1. BaMgF4 (Cmc21): PBEsol volume of the conventional unit cell 347.1 Å³, number of formula units Z 4
2. Ba3Cu4Si4 (C2/m): r2SCAN unit cell volume 490.8 Å³, number of formula units Z 2, volume per atom 22.31 Å³
3. La2Co2O3S2 (I4/mmm): PBEsol (remark: not the ground state) volume of the conventional unit cell (18 atoms) 268.5 Å³, volume per atom 14.91 Å³
4. Zr4H3 (I41/amd): r2SCAN conventional cell volume (28 atoms) 411.9 Å³
5. Cs3SeO4F (P-43m): r2SCAN volume of the conventional unit cell (9 atoms) 221.8 Å³, volume per atom 24.64 Å³
6. Cu7Ge (Fm-3m): r2SCAN cell volume 380.8 Å³, number of formula units Z 4, volume per atom 11.90 Å³
7. famatinite (Cu3SbS4): r2SCAN volume of the unit cell (16 atoms) 309.8 Å³
8. SrLaCu2O4 (I-42m): PBE unit cell volume 218.6 Å³, number of atoms in the cell 16, volume per atom 13.66 Å³